Calculated properties

SrAlTaO5 (C2/c) | r2SCAN | unit cell volume (Z = 4) 425.0 Å³ | volume per atom 13.28 Å³
ScPO3 (R3m, No. 160) | SOGGA11 | unit cell volume (hexagonal axes) 232.6 Å³ | number of atoms in the cell 15
Fe2RhPt4Cu (P4mm, No. 99) | r2SCAN | unit-cell volume (8 atoms) 112.0 Å³
Pt2Pd2Te6SeS (Cm, No. 8) | rev-vdW-DF2 | unit-cell volume (24 atoms) 579.9 Å³
Au3Sn2Si3P6 (I-43m) | r2SCAN | cell volume V 1104 Å³ | number of atoms in the cell 56
SrMnGa2O6 (C2/m) | r²SCAN+U | cell volume V (Z = 2) 258.8 Å³
Ti6In2N (Fm-3m) | PET-OMat-S (machine-learned potential) | unit cell volume (Z = 4) 586.5 Å³
GeSi3O8 (C2/m, No. 12) | rigid-ion Morse (force field) | conventional cell volume 206.7 Å³ | number of atoms in the cell 24